DFT results

With DFT (r2SCAN), we obtain for Ca₂BN in P2₁/c a unit cell volume of 302.6 Å³ and a number of atoms in the cell of 16.
With SevenNet-l3i5 (machine-learned potential), we obtain for Zn₂Ge₂As₃P in C2 a cell volume V (16 atoms) of 363.8 Å³.
With revPBE, we obtain for CuAl in R-3m a volume of the conventional unit cell (hexagonal axes) of 83.88 Å³ and a number of formula units Z of 3.
Calculations on ZnBeSe2 in Pna21 with r2SCAN+rVV10 yield a unit-cell volume (Z = 4) of 313.0 Å³ and a volume per atom of 19.56 Å³.